Calculated properties

| Compound | Space group | Theory | Δn at 315 nm (for hν < direct E_g) | Real part of the refractive index at 315 nm (provided the direct gap exceeds the photon energy) |
|---|---|---|---|---|
| hexagonal La2O2S | P-3m1 | r2SCAN with independent particles and G0W0's gap, at 315 nm | 0.018 | 2.25 |